Calculated properties

Calculations on tetragonal ZrMn₂Ni₉ (P4/mmm) with r²SCAN yield an average volume per atom of 11.8 Å³/atom.
Calculations on Ca2GeO4 (P21/c) with r²SCAN shifted to the HSE06 gap yield a principal refractive index at 589 nm (axis inclined 8° to c) of 1.79, a refractive index at 589 nm nearly normal to the bc plane of 1.81 and an index of refraction for b-polarized light (589 nm) of 1.81.
In experiments on Cu3AsS4 (phase not stated), the formation enthalpy is -172.2 kJ/mol, or -0.2231 eV/atom (298 K, EMF). Calculations on cubic Cu₃AsS₄ (P-43m) with GGA-PBEsol yield a formation enthalpy of -0.24 eV atom⁻¹.
With GGA-PBEsol, we obtain for InAl2P3 (Imm2) (at 1 GPa) a lowest ω_opt(Γ) (< 0 if imaginary) of 86.96 cm⁻¹, a directionally averaged lattice thermal conductivity κ_L at 300 K of 28.79 W/mK and an average lattice thermal conductivity of the isotopically pure crystal at 300 K of 28.85 W/mK.
Calculations on rhombohedral YMn₄Se₈ (R-3m) with r²SCAN yield a mean Bader effective charge Q_B of Y of 1.97 e, a mean Bader effective charge Q_B of Mn of 1.20 e and a mean Bader effective charge Q_B of Se of -0.85 e.
Calculations on orthorhombic Ti₂FeCo₂ (Immm) with GGA-PBEsol yield a near-Fermi-level density of states (DOS, window half-width ≈ 0.2 eV) of 1.232 states/eV per atom, a spin polarization P close to the Fermi level of -18.04 % and a largest local spin magnetic moment μ_spin of 1.464 μB.
With r²SCAN, we obtain for Fe2Pt5 (C2/c) a N(E_F) including spin-orbit coupling of 0.64 per eV per atom and a cohesion energy calculated with SO coupling of 5.21 eV atom⁻¹.
With HSE06 + spin-orbit coupling, we obtain for the GaN/In₀.₀₆₂₅Al₀.₁₈₇₅Ga₀.₇₅N heterojunction, strained to GaN (0001) (remark: this method failed a lab check: barrier for holes) a ΔE_v (GaN relative to In₀.₀₆₂₅Al₀.₁₈₇₅Ga₀.₇₅N) of 0.0435 eV.
Calculations on Zr2HfRh3 (Immm) with PET-OMat-S (machine-learned potential) yield an average volume per atom of 18.2 Å³/atom.
With OFR2, we obtain for orthorhombic Ir₃Zn₂Ga (Cmmm) a near-Fermi-level density of states (DOS, window half-width ≈ 0.4 eV) of 0.462 states/eV per atom.
Measurements on CuO (C2/c) find a density of 6.45 g/cm³ (298 K). Measurements on CuO (monoclinic, C2/c) find a cohesive energy of 3.8272 eV per atom (0 K). With r²SCAN, we obtain for tetragonal CuO (I4/m) an energy above the ground-state hull of 86 meV per atom, an energy of cohesion of 4.05 eV atom⁻¹ and a density of 5.85 g/cm^3.
With r²SCAN, we obtain for AgGa(SO4)2 (C2/m) a b-axis electron effective mass of 0.43 mₑ, an electron effective mass m_e* at 3° to [10−1] of 0.50 mₑ and an electron effective mass m_e* at 8° to [101] of 0.56 mₑ.